First-principles data

crystal	symmetry	case	theory	remark	result	observed
orthorhombic Cr2W3V3	No. 71	(010)-oriented surface, d_slab = 8.5 Å	r2SCAN	-	mean NN distance 2.515 Å; film thickness t from the outermost nuclear positions 6.425 Å; minimum distance between any two atoms 2.437 Å	-
YP5	P21/m	-	r2SCAN	-	rate of change of the band gap with pressure -19.3 meV/GPa; calculated dE_g/d ln V 1.30 eV; calculated logarithmic volume derivative of the minimum direct bandgap 0.80 eV; bulk modulus 67.5 GPa	-
rhombohedral GdRbSe2	No. 166	(10-11)-oriented surface, outermost layer half a plane of Rb, subsurface Se	r²SCAN+rVV10	-	vertical relaxation of surface rubidium (negative towards the centre of the slab) 0.17 Å	-
TaN (11-20) (P-6m2) deposited on Nb5Si3 (100) (I4/mcm), fit 4	-	-	r²SCAN+rVV10	-	work per unit area to separate the interface into two free surfaces 3.82 J/m²; shortest nearest-neighbor distance across the interface 2.11 Å; work function difference (TaN minus Nb5Si3) 0.703 eV	-
perovskite-type Rh3EuB	-	-	r2SCAN	-	m(Eu) 6.50 μ_B; m(Rh) -0.38 μ_B; m(B) 0.04 μ_B	-
CsCl-type VMn	-	-	r²SCAN-L	-	average DOS within approximately ±0.2 eV of the Fermi level 0.308 states/eV per atom; average v_F 5.264 10⁵ m/s	-
tetragonal Co6GeSi	No. 123	-	r2SCAN	-	interband imaginary permittivity ε″ at 3 eV 13; interband imaginary permittivity ε″ at 5 eV 7.1	-
amorphous antimony-tellurium (10 at.% Sb and 90 at.% Te)	-	-	r²SCAN+rVV10	a learned potential made the glass	specific mass 5.78 g cm⁻³	-
Sc7Au2Se2	Imm2	-	r2SCAN	-	J_s 0.11 T; P(E_F) 33 %	-
LiAlO2	P41212	-	r²SCAN shifted to the HSE06 gap	-	n_∞ 1.58; high-frequency dielectric constant 2.50; real part of the complex refractive index at 589 nm 1.59; optical birefringence (λ → ∞) 0.009; birefringence (λ = 589 nm) 0.010; ν_d 67	refractive index = 1.6014 (γ, single crystal, at 633 nm, along c)
Cr4As3P	Pmm2	-	r2SCAN	-	number of electrons in occupied 3p states per P atom 3.9; mean energy of the filled phosphorus 3p states measured from the Fermi level -3.90 eV	-
rhombohedral Al2Fe2V3	No. 166	-	r2SCAN	-	worst-axis ρ_0λ 120 ×10⁻¹⁶ Ω m²	-
InAs/AlSb interface grown on InAs0.8125Sb0.1875(001)	-	-	HSE06+SOC	-	band offset CBM(AlSb) − CBM(InAs) 1.471 eV; band offset VBM(InAs) − VBM(AlSb) -0.104 eV; calculated bandgap of InAs 0.169 eV; calculated bandgap of AlSb 1.536 eV	the interface of AlSb with InAs: conduction band offset = 1.36 eV (in size, 298 K); the interface of InAs with AlSb: valence band offset = 0.11 eV (AlSb's edge is the higher, 300 K)
NbMnRuGa	F-43m	-	PBEsol	-	net spin moment 0.2 μB/atom	-
rhombohedral Cu2NiBa	No. 160	-	r2SCAN	-	E_f 0.0 eV/atom	-
monoclinic BaBiO3	C2/m	electrons	r²SCAN+SOC	The undoped crystal's own electrons and holes change the coefficient by 10 μV/K or more up to 10¹⁸ per cm³ at 300 K, up to 10¹⁹ at 600 K and up to 10²⁰ at 900 K, and the second set's often at heavier doping and lower temperature too. Those values hang on the gap, and on giving electrons and holes the same relaxation time. r2SCAN usually makes a gap too narrow. HSE06 gives these bands a gap of 0.59 eV	maximum PF/τ at room temperature 6.3 ×10¹⁰ W/(m K² s); maximum PF/τ at 600 K 22 ×10¹⁰ W/(m K² s); maximum PF/τ at 900 K 41 ×10¹⁰ W/(m K² s)	-
monoclinic Zn3MgCd2S6	No. 6	-	LDA	-	calculated energy gap 1.4 eV	-
tetragonal AlCuTeO6	No. 102	-	r2SCAN	-	average atomic basin volume of copper from Bader analysis 7.5 Å^3; average atomic basin volume of aluminum from Bader analysis 3.2 Å^3; average atomic basin volume of tellurium from Bader analysis 8.4 Å^3; average atomic basin volume of oxygen from Bader analysis 11.7 Å^3	-
tetragonal Ga2VTi5	No. 115	-	r2SCAN	-	Fermi-level density of states 1.00 per eV per atom	-
La5Tc2O12	C2/m	-	r2SCAN	-	nearest-neighbour Tc–O distance 1.95 Å; nearest-neighbour La–O distance 2.41 Å	-
monoclinic Na4P2S6	No. 12	at a temperature of 300 K	r2SCAN	-	cutoff frequency for 50% of the phonon heat transport 46 1/cm; cutoff frequency for 90% of the phonon heat transport 147 1/cm	-
Rb2K2RuO4	C2/m	-	r2SCAN	-	convex hull distance ΔE_hull 11 meV/atom; E_coh 3.69 eV/atom; volumetric mass density 3.81 g cm⁻³	-
tetragonal InZn4Au3Ca2	No. 115	-	r2SCAN	-	elastic modulus c11 79.0 GPa; elastic modulus c12 69.2 GPa; elastic modulus c13 70.4 GPa; elastic modulus c33 114 GPa; elastic modulus c44 22.6 GPa; elastic modulus c66 22.8 GPa	-
trigonal Ag2LaLiP2	No. 164	-	mTASK	-	effective mass of electrons 0.23 m_e	-